First-principles data

LiTaO2 in P63/mmc by HSEsol → unit-cell volume 74.08 Å³, number of atoms in the cell 8, volume per atom 9.260 Å³
InAl3BAs5 in No. 160 by DFT (r2SCAN) → unit-cell volume (hexagonal axes) 665.6 Å³, number of atoms in the cell 30, volume per atom 22.19 Å³
Ba2SrSc in Pmmm by DFT (LDA) → unit-cell volume (4 atoms) 162.5 Å³
InB5AsSb5 in No. 8 by DFT (r2SCAN) → unit-cell volume (24 atoms) 472.2 Å³, volume per atom 19.67 Å³